{"compound": "Co2TaNb5S12", "space_group": "P321", "method": "PET-OMat-S (machine-learned potential)", "cell volume [Å³]": 341.2, "number of atoms in the cell": 20}
{"compound": "orthorhombic PtTm₃", "space_group": "Pnma, orthorhombic", "method": "DFT (r2SCAN)", "cell volume V [Å³]": 415.4, "number of atoms in the cell": 16}
{"compound": "monoclinic Zr₅Bi₂O₁₃", "space_group": "P2₁/c, monoclinic", "method": "DFT-PBEsol", "unit cell volume [Å³]": 1032, "number of atoms in the cell": 80}
{"compound": "B27 titanium monosilicide", "method": "DFT-PBEsol", "unit cell volume [Å³]": 116.0, "number of atoms in the cell": 8, "volume per atom [Å³]": 14.50}
{"compound": "monoclinic V₂TiBaO₈", "space_group": "C2/m, monoclinic", "method": "MACE-MPA-0 (machine-learned potential)", "cell volume [Å³]": 390.4, "number of formula units Z": 2}
{"compound": "orthorhombic Zr₅CaBa₄O₁₅", "space_group": "Cmmm, orthorhombic", "method": "DFT (r2SCAN)", "unit-cell volume (50 atoms) [Å³]": 734.0}
{"compound": "rhombohedral ZrScP₂", "space_group": "R3̄m, rhombohedral", "method": "SG4", "unit cell volume (hexagonal axes) [Å³]": 214.5, "number of formula units Z": 3}
{"compound": "monoclinic Hg₅TlCl₁₁", "space_group": "C2/m, monoclinic", "method": "r²SCAN+rVV10", "volume of the conventional unit cell (Z = 2) [Å³]": 907.1}
{"compound": "orthorhombic CaCl2", "space_group": "Pnnm", "method": "DFT (r2SCAN)", "volume of the unit cell (6 atoms) [Å³]": 168.5}
{"compound": "orthorhombic CuPt₂Si", "space_group": "Fmmm, orthorhombic", "method": "DFT-PBEsol", "cell volume (Z = 8) [Å³]": 430.5, "volume per atom [Å³]": 13.45}
{"compound": "cubic TlMg₂Li", "space_group": "Fm3̄m, cubic", "method": "PET-OMAD-S (machine-learned potential)", "cell volume V [Å³]": 328.3, "number of formula units Z": 4}
{"compound": "tetragonal MnK₂OF₄", "space_group": "P4/mmm, tetragonal", "method": "r²SCAN+U", "unit-cell volume [Å³]": 125.3, "number of atoms in the cell": 8}